First-principles data

Ba$_2$HfReN$_5$ [Cmcm, no. 63]; r2SCAN; computed minimum direct energy gap 0.84 eV
Li$_6$TlNbO$_6$ [R$\bar{3}$m, no. 166]; HSE06; computed minimum direct energy gap 4.73 eV; computed E$_g$^SOC 4.29 eV; computed minimum direct band gap with spin-orbit coupling 4.36 eV
CsBaMg$_2$F$_7$ [P4/mmm, no. 123]; HSE06; computed minimum direct energy gap 8.47 eV; computed E$_g$^SOC 8.37 eV
Hf$_2$TaO$_5$N [P2$_1$/c, no. 14]; HSE06; computed minimum direct energy gap 4.48 eV; ρ$_{calc}$ 10.35 g cm⁻³; decomposition energy (negative if stable) 30 meV per atom
GdLu$_3$O$_6$ [R3, no. 146]; HSE06; computed minimum direct energy gap 5.75 eV; computed E$_g$^SOC 5.60 eV; ρ$_{calc}$ 9.17 g cm⁻³; decomposition energy (negative if stable) 51 meV per atom
CeAgCl$_6$ [P2$_1$/c, no. 14]; r2SCAN+U; computed minimum direct energy gap 0.38 eV
K$_2$CaThS$_4$ [P2/m, no. 10]; HSE06; computed minimum direct energy gap 3.29 eV; computed E$_g$^SOC 3.24 eV; computed minimum direct band gap with spin-orbit coupling 3.27 eV
GdSiBO$_5$ [P2$_1$/c, no. 14]; HSE06; computed minimum direct energy gap 7.23 eV
Ca$_2$FeTa$_2$O$_8$ [C2/c, no. 15]; r2SCAN+U; computed minimum direct energy gap 2.81 eV; computed E$_g$^SOC 2.80 eV
ZnMnIn$_2$Br$_6$ [P1, no. 1]; HSE06; computed minimum direct energy gap 4.02 eV
BaPd(SO4)2 [C2/m]; r2SCAN; computed minimum direct energy gap 1.62 eV
K2UAs2Se6 [P-1]; HSE06; computed minimum direct energy gap 2.30 eV
RbYZnBr$_6$ [P312, no. 149]; HSE06; computed minimum direct energy gap 4.64 eV; computed E$_g$^SOC 4.47 eV; computed minimum direct band gap with spin-orbit coupling 4.48 eV
RbNa2Bi [Pmmn]; HSE06; computed minimum direct energy gap 0.30 eV; computed E$_g$^SOC 0.05 eV; computed minimum direct band gap with spin-orbit coupling 0.12 eV
Si(CN$_2$)$_2$ [Pn$\bar{3}$m, no. 224]; HSE06; computed minimum direct energy gap 5.57 eV; computed E$_g$^SOC 5.57 eV
Sr$_2$Mn(OH)$_6$ [P2$_1$/c, no. 14]; HSE06; computed minimum direct energy gap 3.86 eV